Within DFT-r2SCAN, Sr₂IrH₆ (Fm-3m, cubic) is found to have a magnetic moment of 0.00 μB/formula unit.